Calculated properties

According to r2SCAN, CrTlP2S7 [C2, monoclinic] has a calculated E_gap of 2.09 eV.
According to DD-RSH-CAM, CrBiCl6 [C2, monoclinic] (lattice parameters set to BiCrBr6 values) has a calculated E_gap of 5.00 eV.
According to PBEsol, InAu2PdCo [P3m1, trigonal] (remark: not the ground state) has a calculated E_gap of 0.00 eV.
At the DD-r2SCANH level, rutile-type zirconium(IV) oxide shows a calculated E_gap of 6.03 eV. As measured, ZrO2 (phase not stated) has a band gap of 5.8 eV.
According to HSE06, Ba2SmCu3O7 [Pmmm] (remark: 4f levels left out) has a calculated E_gap of 0.00 eV.
At the HSE06 level, In4YLa3 [P4/mmm, tetragonal] (+4.5% axial strain in the [100] direction) shows a calculated E_gap of 0.00 eV.
At the HSE06 level, PbTlLiCl6 [P-31c, trigonal] shows a calculated E_gap of 2.79 eV.
At the HSE06 level, AgSbSe2F6 [C2/c, monoclinic] shows a calculated E_gap of 2.78 eV.
According to PBEsol, the (11-20) surface of Co3Ru5 [P3m1, trigonal] (4.0 Å slab) has a calculated E_gap of 0.00 eV.
According to HSE06, Bi3CaS6 [P21/m, monoclinic] has a calculated E_gap of 0.00 eV.
At the MS2 level, Nb3HfS2 [P4mm, tetragonal] shows a calculated E_gap of 0.00 eV.
At the HSE06 level, the (110) surface of Cu4As [I4/m, tetragonal] (4.1 Å slab) shows a calculated E_gap of 0.00 eV.